Sr2GaO4 (I4/mmm) by PBEsol -> volume of the unit cell 187.7 Å³, number of atoms in the cell 14
Sc5Mg2NiPd2 (P4/mbm) by r2SCAN -> volume of the unit cell (20 atoms) 407.4 Å³
monoclinic ScInSi2O7 (C2, #5) by SevenNet-0 (machine-learned potential) -> volume of the unit cell (22 atoms) 267.2 Å³
orthorhombic Cs3Ag3Bi2 (Cmcm, #63) by r2SCAN+rVV10 -> volume of the unit cell 1231 Å³, number of atoms in the cell 32, volume per atom 38.46 Å³
tetragonal Ag6InGa (P4/mmm, #123) by MACE-MPA-0 (machine-learned potential) -> volume of the unit cell (8 atoms) 146.5 Å³
orthorhombic MnFeAs (Pnma, #62) by r2SCAN -> volume of the unit cell 174.1 Å³, number of atoms in the cell 12
tetragonal Fe5SnAl4 (P4/mmm, #123) by PBEsol -> volume of the unit cell (10 atoms) 121.4 Å³
orthorhombic SrLu2O4 (Cmcm, #63) by PBE -> volume of the unit cell (Z = 4) 404.0 Å³
rhombohedral Pb3Cl3IBr2 (R3, #146) by LDA -> volume of the unit cell (hexagonal axes) 858.4 Å³, number of atoms in the cell 27, volume per atom 31.79 Å³
Y3AuZn2 (P4/mmm) by PET-OMat-S (machine-learned potential) -> volume of the unit cell 138.0 Å³, number of atoms in the cell 6
rhombohedral KNbO3 (R-3, #148) by PET-OMat-S (machine-learned potential) -> volume of the unit cell (hexagonal axes, Z = 6) 479.6 Å³
Ag4TeSe (P4mm) by rVV10 -> volume of the unit cell 158.1 Å³, number of atoms in the cell 6, volume per atom 26.36 Å³
tetragonal Sc3Au2In (P4/mmm, #123) by r2SCAN -> volume of the unit cell 122.7 Å³, number of atoms in the cell 6
monoclinic TlAg2CaCl8 (P2/m, #10) by r2SCAN+rVV10 -> volume of the unit cell (12 atoms) 307.7 Å³
tetragonal La3Ni4Si4 (I4/mmm, #139) by r2SCAN+rVV10 -> volume of the unit cell 397.3 Å³, number of formula units Z 2
monoclinic Mn11NiO16 (P2, #3) by PBE+U -> volume of the unit cell 326.2 Å³, number of atoms in the cell 28
monoclinic Na2CO3 by revPBE+D3 -> volume of the unit cell (24 atoms) 290.2 Å³
monoclinic CuAuBi2Te6 (Cm, #8) by PBEsol -> volume of the unit cell 648.9 Å³, number of formula units Z 2
tetragonal Rb2CuMnBr6 (I4/mmm, #139) by r2SCAN+U+rVV10 -> volume of the unit cell (Z = 2) 574.0 Å³, volume per atom 28.70 Å³
hexagonal Y3IrGa3Sn2 (P-62m, #189) by r2SCAN -> volume of the unit cell (Z = 1) 196.1 Å³
monoclinic Ta5Cr (C2/m, #12) by r2SCAN+rVV10 -> volume of the unit cell (12 atoms) 202.2 Å³
Ca3Sn (P63/mmc) by PBEsol -> volume of the unit cell (Z = 2) 240.9 Å³
orthorhombic SbBN2 (Pmmn, #59) by PBE -> volume of the unit cell (Z = 2) 97.06 Å³
tetragonal Na5Ag2Cl7 (I4/mmm, #139) by r2SCAN+rVV10 -> volume of the unit cell (Z = 2) 597.0 Å³